DFT results

ordered Ta₀.₇₅Nb₀.₂₅AsO (P1) by PBEsol+DMFT -> electronic specific-heat coefficient γ 3.243 mJ/(mol K²)
layered perovskite Sr₂VO₄ by PBEsol+DMFT -> electronic specific-heat coefficient γ 34.965 mJ/(mol K²)